According to r2SCAN+rVV10, Cl3EuK (Cmcm, orthorhombic) has a conventional cell volume (20 atoms) of 566.4 Å³ and a volume per atom of 28.32 Å³.
At the HSE06 hybrid DFT level, LiNi3O4 (Cmmm, orthorhombic) shows a conventional cell volume of 140.0 Å³, a number of atoms in the cell of 16 and a volume per atom of 8.750 Å³.